Computed values

When monoclinic Sn2MoTe5 (space group Cm) is calculated with r²SCAN+rVV10, the calculated density is 6.75 g/cm³, the energy relative to competing phases is 119 meV/atom, the E_coh per atom is 3.32 eV/atom and the electronic density of states at the Fermi level N(EF) is 0.47 per eV per atom. When amorphous Ni50W30B20 is calculated with r2SCAN (remark: a learned potential made the glass), the mass density (ρ) is 12.8 g/cm³. We ran r2SCAN on monoclinic Sr4Sb2O9 (space group P2_1/c) and found that its calculated density is 5.70 g/cm³, its energy relative to competing phases is 18 meV/atom and its E_coh per atom is 5.04 eV/atom. We ran r²SCAN+U on BiFeSbO6 (space group P312) and found that its calculated density is 7.10 g/cm³. We ran r2SCAN on Gd15AcBi16O48 (space group R3) and found that its calculated density is 8.69 g/cm³, its energy relative to competing phases is 84 meV/atom and its E_coh per atom is 5.41 eV/atom. When BaNiLiGa (space group R3m) is calculated with r2SCAN, the calculated density is 4.998 g/cm³, the mean NN distance is 2.656 Å, the a is 4.325 Å and the average distance from the Ba site to its 11 nearest neighbors is 3.439 Å. We ran r²SCAN+rVV10 on Ba2PdAg3Bi4 (space group P-4m2) and found that its calculated density is 9.09 g/cm³. We ran r2SCAN on triclinic Bi3HfGe6O18 (space group P1) and found that its calculated density is 6.03 g/cm³, its energy relative to competing phases is 124 meV/atom and its E_coh per atom is 4.92 eV/atom. We ran r2SCAN on hexagonal CaPtH6 (space group P6_3mc) and found that its calculated density is 4.45 g/cm³, its energy relative to competing phases is -26 meV/atom and its E_coh per atom is 3.19 eV/atom. When Sc4Mg3Fe (space group P4/mmm) is calculated with r2SCAN, the calculated density is 2.95 g/cm³. When ilmenite-type lithium metaniobate is calculated with optB86b-vdW, the calculated density is 4.41 g/cm³ and the energy relative to competing phases is 26 meV/atom. In experiments on LiNbO3 (R3c), the density is 4700 kg/m³ (single crystal, trigonal 3m). When amorphous Bi57Ta22Nb21 oxide is calculated with r²SCAN+rVV10 (remark: a learned potential made the glass), the mass density (ρ) is 7.462 g/cm³, the E-modulus is 53.395 GPa, the average cation coordination number is 5.598, the mean nearest-neighbour bond distance is 2.172 Å and the formation energy per atom is -2.176 eV/atom. We ran r2SCAN on beta-zinc diphosphide (space group P2_1/c) and found that its calculated density is 3.59 g/cm³, its energy relative to competing phases is -121 meV/atom and its E_coh per atom is 3.08 eV/atom. Experimentally, it has a density of 3.55 g/cm³ (β, monoclinic). We ran HSE06 on orthorhombic ordered Cs0.5Na0.5S (space group Imm2) and found that its calculated density is 2.378 g/cm³, its mean NN distance is 2.613 Å, its a is 4.577 Å, its cell parameter along the b axis is 7.581 Å, its unit-cell edge length c is 8.854 Å and its average distance from the Na site to its 6 nearest neighbors is 3.179 Å. We ran r²SCAN+rVV10 on a-IGTO (Sn:Ga:In = 56:23:21) (remark: a learned potential made the glass) and found that its mass density (ρ) is 6.28 g/cm³. We ran r2SCAN on CaAg10Al2 (space group Fmmm) and found that its calculated density is 8.15 g/cm³, its energy relative to competing phases is 20 meV/atom, its E_coh per atom is 3.03 eV/atom and its electronic density of states at the Fermi level N(EF) is 0.28 per eV per atom. We ran r²SCAN+D3(BJ) on cubic tantalum(IV) telluride (space group Pa-3) and found that its calculated density is 9.137 g/cm³, its mean NN distance is 2.801 Å, its a is 6.819 Å and its minimum pair distance r_min around Ta sites is 2.801 Å. In the lab, TaTe2 (monoclinic, C2/m) shows a density of 9.4 g/cm³ (298 K). When tetragonal CaY2Ag2 (space group P4/mbm) is calculated with r2SCAN (remark: elastically unstable), the calculated density is 5.34 g/cm³. We ran r2SCAN on rhombohedral Mn3Ni24Ge5 (space group R-3m) and found that its calculated density is 9.06 g/cm³, its energy relative to competing phases is 11 meV/atom, its E_coh per atom is 4.62 eV/atom and its electronic density of states at the Fermi level N(EF) is 0.56 per eV per atom. When monoclinic CoAlF5 (space group C2/m) is calculated with r²SCAN+U, the calculated density is 3.69 g/cm³. We ran rev-vdW-DF2 on tetragonal Ca11Bi2O11 (space group I4/mmm) and found that its calculated density is 4.61 g/cm³, its energy relative to competing phases is 104 meV/atom and its electronic density of states at the Fermi level N(EF) is 0.10 per eV per atom. We ran r2SCAN on tetragonal Ag8Al (space group I4/mmm) and found that its calculated density is 9.65 g/cm³, its energy relative to competing phases is 24 meV/atom, its E_coh per atom is 2.96 eV/atom and its electronic density of states at the Fermi level N(EF) is 0.27 per eV per atom. When wurtzite boron antimonide is calculated with r2SCAN, the calculated density is 6.10 g/cm³, the energy relative to competing phases is 311 meV/atom and the E_coh per atom is 4.04 eV/atom. When amorphous Ni-Ti-P alloy (21 at.% Ti and 16 at.% P, balance Ni) is calculated with r2SCAN (remark: a learned potential made the glass), the mass density (ρ) is 7.275 g/cm³ and the formation energy per atom is -0.471 eV/atom. When orthorhombic RhCu2Al4 (space group Cmmm) is calculated with r2SCAN, the calculated density is 5.629 g/cm³, the mean NN distance is 2.525 Å, the a is 6.083 Å, the cell parameter along the b axis is 8.074 Å, the unit-cell edge length c is 4.059 Å and the average distance from the Rh site to its 12 nearest neighbors is 2.650 Å. We ran rev-vdW-DF2 on BiSeCl (space group P21/m) and found that its calculated density is 5.995 g/cm³, its mean NN distance is 2.883 Å, its a is 6.042 Å, its cell parameter along the b axis is 4.117 Å, its unit-cell edge length c is 7.203 Å and its conventional-cell β is 90.46 degrees. When half-Heusler HfPdSn is calculated with r2SCAN, the calculated density is 10.60 g/cm³, the energy relative to competing phases is -172 meV/atom and the E_coh per atom is 5.35 eV/atom. We ran r2SCAN on tetragonal PtAlIn (space group P4/nmm) (1 + 1 superlattice) and found that its calculated density is 9.595 g/cm³, its mean NN distance is 2.629 Å, its a is 4.316 Å, its unit-cell edge length c is 6.260 Å, its average nearest-neighbor distance around In (CN = 4) is 2.798 Å and its average nearest-neighbor distance around Al (CN = 4) is 2.545 Å. We ran r²SCAN+rVV10 on orthorhombic GaAl2P3 (space group Cmc2_1) and found that its calculated density is 2.95 g/cm³, its energy relative to competing phases is 10 meV/atom and its E_coh per atom is 4.18 eV/atom. When amorphous Hf79Al13Zr8 oxynitride with 29% N is calculated with r²SCAN+rVV10 (remark: a learned potential made the glass), the mass density (ρ) is 8.901 g/cm³, the E-modulus is 170.932 GPa, the average cation coordination number is 5.890, the mean nearest-neighbour bond distance is 2.100 Å and the formation energy per atom is -3.047 eV/atom. When tetragonal Ti2W7N10 (space group P4/mmm) is calculated with r2SCAN, the calculated density is 12.10 g/cm³, the E_coh per atom is 6.70 eV/atom and the electronic density of states at the Fermi level N(EF) is 0.19 per eV per atom. When triclinic copper(II) metavanadate (space group P-1) is calculated with r²SCAN+U, the calculated density is 3.92 g/cm³.